First-principles data

compound & symmetry & method & result \\
\hline
Mg3Se4Sn & I-42m & r2SCAN+rVV10 & EFG tensor eigenvalue V_zz for Sn 0.22 ×10²¹ V/m²; Sn quadrupolar asymmetry parameter η_Q 0.00; EFG tensor eigenvalue V_zz for Se 3.16 ×10²¹ V/m²; Se quadrupolar asymmetry parameter η_Q 0.92 \\
nordenskiöldine (B2CaO6Sn) & - & r²SCAN & EFG tensor eigenvalue V_zz for Ca -2.22 ×10²¹ V/m²; Ca quadrupolar asymmetry parameter η_Q 0.00; magnitude of the Ca quadrupole coupling constant 2.19 MHz; highest Ca NQR frequency 0.470 MHz; EFG tensor eigenvalue V_zz for Sn -0.80 ×10²¹ V/m²; Sn quadrupolar asymmetry parameter η_Q 0.00 \\
B2Br15Y10 & P-1 & r2SCAN+rVV10 & EFG tensor eigenvalue V_zz for B 0.08 ×10²¹ V/m²; B quadrupolar asymmetry parameter η_Q 0.55; magnitude of the B quadrupole coupling constant 0.081 MHz; highest B NQR frequency 0.042 MHz \\
NbPtRuTa & Pmmm & r²SCAN & EFG tensor eigenvalue V_zz for Nb -0.31 ×10²¹ V/m²; magnitude of the Nb quadrupole coupling constant 2.41 MHz; highest Nb NQR frequency 0.402 MHz; Ru quadrupolar asymmetry parameter η_Q 0.50 \\